Calculated properties

Y15Si9C (space group P63mc) was studied in r2SCAN meta-GGA, where its μ_0M_s equals 0.016 T and its spin polarization at EF equals 3 %.